Calculated properties

Formula & Symmetry & Case & Functional & Remark & Result \\
\hline
NaLiZnF4 & Cmcm & - & DFT-r2SCAN & - & energy above the convex hull 80 meV per atom; atomization energy per atom 3.90 eV atom⁻¹; density ρ 3.27 g/cc \\
CuAl$_{3}$As$_{2}$Se$_{2}$ & P$\bar{4}$m2 & - & DFT-r2SCAN & - & shear modulus of elasticity 36.9 GPa; elastic modulus (E) 95.0 GPa; Poisson coefficient 0.29; density ρ 4.22 g/cc; bulk modulus 73.8 GPa; universal anisotropic index 0.59 \\
Ba$_{2}$InO$_{3}$F & P4/nmm & magnesium on the indium site & r²SCAN with HSE06 band edges & further charges may be stable & zero-phonon line energy E$_{ZPL}$ for capture of an electron by the defect with charge 0 2.87 eV; relaxation energy for electron capture in charge state 0 0.93 eV; mean energy of the phonons coupled to electron capture by a center of charge 0 40 meV; HR factor S, lower limit (e⁻ capture, charge state 0) 23.4; classical ΔE$_{b}$ for nonradiative electron capture at charge 0 1.01 eV; emission peak energy for radiative electron capture in charge state 0 1.94 eV \\
Li$_{3}$SrTcN$_{3}$ & R$\bar{3}$ & - & DFT-r2SCAN & - & mean Bader charge on lithium atoms 0.86 e; mean Bader charge on strontium atoms 1.45 e; mean Bader charge on technetium atoms 1.10 e; mean Bader charge on nitrogen atoms -1.72 e \\